Simulation summary

V3MoO6 (R32), temperature: 300
functional: r2SCAN
four-phonon contribution to the total scattering rate of heat-carrying phonons at 300 K (BTE, r2SCAN): 4.1 %
phonon MFP at 50% of cumulative κL at 300 K from the Boltzmann transport equation with r2SCAN: 50.5 nm